## stannite-type Cu₂ZnGeTe₄
WC results
unit-cell volume: 431.4 Å³
number of atoms in the cell: 16
volume per atom: 26.96 Å³